Simulation summary

compound; symmetry; functional; result
Ti4NiZn; P4/mmm; DFT (r2SCAN); "unscreened plasma energy of free electrons 3.36 eV; least unscreened plasma energy over polarisations 2.61 eV; lowest plasmon 16.10 eV; sunlight absorbed by an opaque piece 41 %; daylight through a 10 nm film 18 %; width of hyperbolic range 0.00 eV"
ordered SrRh₂In₀.₅Ga₁.₅; P4̄m2, No. 115; DFT (r2SCAN); "unscreened plasma energy of free electrons 3.43 eV; least unscreened plasma energy over polarisations 2.44 eV; lowest plasmon 12.45 eV; plasmonic quality −ε1/ε2 at 633 nm 0.41; sunlight absorbed by an opaque piece 37 %; daylight through a 10 nm film 29 %"
BiSn4TeSe2; P2/m; r2SCAN+rVV10; "unscreened plasma energy of free electrons 4.22 eV; least unscreened plasma energy over polarisations 4.00 eV; lowest plasmon 14.93 eV; plasmonic quality −ε1/ε2 at 633 nm 0.35; sunlight absorbed by an opaque piece 32 %; daylight through a 10 nm film 11 %"
Nb₄Ti₄Zn; I4/mmm, No. 139; DFT (r2SCAN); "unscreened plasma energy of free electrons 4.08 eV; least unscreened plasma energy over polarisations 3.17 eV; lowest plasmon 18.91 eV; plasmonic quality −ε1/ε2 at 633 nm 0.26; sunlight absorbed by an opaque piece 34 %; daylight through a 10 nm film 19 %"
CaCo2SiP; I4mm; DFT (r2SCAN); "unscreened plasma energy of free electrons 3.51 eV; sunlight absorbed by an opaque piece 49 %; daylight through a 10 nm film 39 %; mean interband ε2 from 800 to 2500 nm 23"
PuB2; P6/mmm; DFT (r2SCAN); "unscreened plasma energy of free electrons 3.85 eV; lowest plasmon 17.42 eV; plasmonic quality −ε1/ε2 at 633 nm 0.05; sunlight absorbed by an opaque piece 41 %; daylight through a 10 nm film 21 %; mean interband ε2 from 800 to 2500 nm 38"
BCoNZr; P4/nmm, No. 129; DFT (r2SCAN); "unscreened plasma energy of free electrons 4.43 eV; sunlight absorbed by an opaque piece 53 %; daylight through a 10 nm film 27 %; width of hyperbolic range 0.00 eV; mean interband ε2 from 800 to 2500 nm 11"
ordered LaSn₀.₅Ge₀.₅; P2₁/m, No. 11; DFT (r2SCAN); "unscreened plasma energy of free electrons 2.81 eV; least unscreened plasma energy over polarisations 1.38 eV; lowest plasmon 12.75 eV; sunlight absorbed by an opaque piece 53 %; daylight through a 10 nm film 29 %; width of hyperbolic range 0.12 eV"
MoNiSi; Pnma; DFT (r2SCAN); "unscreened plasma energy of free electrons 2.17 eV; least unscreened plasma energy over polarisations 1.66 eV; lowest plasmon 22.55 eV; sunlight absorbed by an opaque piece 45 %; daylight through a 10 nm film 21 %; width of hyperbolic range 0.00 eV"
Yb; Im3̄m, No. 229; DFT (r2SCAN); "unscreened plasma energy of free electrons 2.93 eV; lowest plasmon 8.29 eV; plasmonic quality −ε1/ε2 at 633 nm 0.35; sunlight absorbed by an opaque piece 37 %; daylight through a 10 nm film 27 %; mean interband ε2 from 800 to 2500 nm 37"
Mo₃Nb₃V₂; Immm, No. 71; DFT (r2SCAN); "unscreened plasma energy of free electrons 6.18 eV; least unscreened plasma energy over polarisations 4.61 eV; lowest plasmon 11.07 eV; plasmonic quality −ε1/ε2 at 633 nm 0.21; sunlight absorbed by an opaque piece 33 %; daylight through a 10 nm film 16 %"
AgBa₂Pd; P2₁/m, No. 11; DFT (r2SCAN); "unscreened plasma energy of free electrons 3.51 eV; least unscreened plasma energy over polarisations 3.12 eV; lowest plasmon 5.57 eV; sunlight absorbed by an opaque piece 52 %; daylight through a 10 nm film 40 %; width of hyperbolic range 0.00 eV"
Al₈Ni₄Y; I4/mmm, No. 139; DFT (r2SCAN); "unscreened plasma energy of free electrons 4.33 eV; least unscreened plasma energy over polarisations 3.99 eV; lowest plasmon 17.26 eV; sunlight absorbed by an opaque piece 42 %; daylight through a 10 nm film 25 %; width of hyperbolic range 0.00 eV"
Ni₆Y₃Zn₅; Immm, No. 71; DFT (r2SCAN); "unscreened plasma energy of free electrons 3.55 eV; least unscreened plasma energy over polarisations 3.12 eV; lowest plasmon 13.54 eV; plasmonic quality −ε1/ε2 at 633 nm 0.30; sunlight absorbed by an opaque piece 36 %; daylight through a 10 nm film 25 %"
PSe₄Th₅; I4/mmm, No. 139; r2SCAN+rVV10; "unscreened plasma energy of free electrons 5.13 eV; least unscreened plasma energy over polarisations 4.93 eV; lowest plasmon 13.06 eV; plasmonic quality −ε1/ε2 at 633 nm 1.5; sunlight absorbed by an opaque piece 34 %; daylight through a 10 nm film 63 %"
L12 Mn3Ge; Pm-3m; DFT (r2SCAN); "unscreened plasma energy of free electrons 2.09 eV; lowest plasmon 17.47 eV; sunlight absorbed by an opaque piece 42 %; daylight through a 10 nm film 20 %; mean interband ε2 from 800 to 2500 nm 46"
B₂CoTa₂; Immm, No. 71; DFT (r2SCAN); "unscreened plasma energy of free electrons 3.09 eV; lowest plasmon 23.12 eV; sunlight absorbed by an opaque piece 43 %; daylight through a 10 nm film 27 %; mean interband ε2 from 800 to 2500 nm 51"
AgGe2SiP4; Fmm2; DFT (r2SCAN); "unscreened plasma energy of free electrons 3.49 eV; least unscreened plasma energy over polarisations 1.45 eV; lowest plasmon 17.34 eV; sunlight absorbed by an opaque piece 60 %; daylight through a 10 nm film 41 %; width of hyperbolic range 0.71 eV"
Au₇Mg; Fm3̄m, No. 225; DFT (r2SCAN); "unscreened plasma energy of free electrons 7.80 eV; plasmonic quality −ε1/ε2 at 633 nm 3.8; sunlight absorbed by an opaque piece 21 %; daylight through a 10 nm film 58 %; mean interband ε2 from 800 to 2500 nm 14"
LaMg₄Sc; F4̄3m, No. 216; DFT (r2SCAN); "unscreened plasma energy of free electrons 3.13 eV; lowest plasmon 10.95 eV; plasmonic quality −ε1/ε2 at 633 nm 0.26; sunlight absorbed by an opaque piece 35 %; daylight through a 10 nm film 25 %; mean interband ε2 from 800 to 2500 nm 45"
Ni₂Sc₆Si; Immm, No. 71; DFT (r2SCAN); "unscreened plasma energy of free electrons 1.50 eV; least unscreened plasma energy over polarisations 1.40 eV; lowest plasmon 14.19 eV; plasmonic quality −ε1/ε2 at 633 nm 0.04; sunlight absorbed by an opaque piece 44 %; daylight through a 10 nm film 27 %"
BMgPt₂; P6₂22, No. 180; DFT (r2SCAN); "unscreened plasma energy of free electrons 4.60 eV; lowest plasmon 16.24 eV; plasmonic quality −ε1/ε2 at 633 nm 0.31; sunlight absorbed by an opaque piece 41 %; daylight through a 10 nm film 34 %; width of hyperbolic range 0.00 eV"
CuMnTi₂; P4/mmm, No. 123; DFT (r2SCAN); "unscreened plasma energy of free electrons 5.27 eV; least unscreened plasma energy over polarisations 5.07 eV; lowest plasmon 14.93 eV; plasmonic quality −ε1/ε2 at 633 nm 0.25; sunlight absorbed by an opaque piece 41 %; daylight through a 10 nm film 32 %"
V6ReOs; P4/mmm; DFT (r2SCAN); "unscreened plasma energy of free electrons 6.37 eV; lowest plasmon 11.03 eV; sunlight absorbed by an opaque piece 37 %; daylight through a 10 nm film 17 %; width of hyperbolic range 0.00 eV; mean interband ε2 from 800 to 2500 nm 36"